rubidium fluoride (100) on top of copper indium sulfide (101) by r2SCAN+rVV10 with HSE06 band edges -> VBM of RbF relative to CuInS2 -3.36 eV, CBM of RbF relative to CuInS2 3.19 eV
intermetallic Cu2Ga (I4/mmm, No. 139), spin-restricted by r²SCAN -> crystallographic density Dx 8.71 g/cm^3, E_coh 3.61 eV/atom, density of states at the Fermi energy 0.23 per eV per atom
calcium tellurate (I4_1/a, No. 88) by r²SCAN -> E(VB) − E(VB−1) 0.00 eV
Ba2SrNBi (P4/mmm, No. 123) by AM05 -> calculated electronic band gap 0.00 eV
CoNiP (P4/nmm) by r²SCAN (remark: without LO-TO splitting) -> maximum zone-center phonon frequency (no LO-TO splitting) 493 cm^-1
intermetallic SrRhPd2Ga4 (R-3m, No. 166) by r²SCAN -> ρλ product along the least favorable axis 38.0 ×10⁻¹⁶ Ω m²
intermetallic TiFe4Pt (F-43m, No. 216) by r²SCAN -> electronic DOS at the Fermi energy 0.95 per eV per atom
Y2CoPdGe4 (yttrium cobalt palladium germanide) (Amm2, No. 38) by r²SCAN -> ⟨ε2^inter⟩ (800–2500 nm) 28
LaRh2Ge2 (lanthanum rhodium germanide) (I4/mmm, No. 139) by r²SCAN -> crystallographic density Dx 8.71 g/cm^3, formation energy with respect to competing phases -48 meV/atom, E_coh 5.48 eV/atom, density of states at the Fermi energy 0.49 per eV per atom
VS2 (P-3m1) by DFT-LDA -> density of electronic states g(E) within roughly 0.4 eV on either side of the Fermi level 0.612 states/eV per atom
C2H3KN4O4 (P21/c) by r2SCAN+rVV10 -> E above hull 574 meV/atom, E_coh 4.25 eV/atom, crystallographic density Dx 2.08 g/cm^3
Sc2Zr2O7 (scandium zirconium oxide) (Amm2, No. 38) by r²SCAN -> bulk modulus B0 206 GPa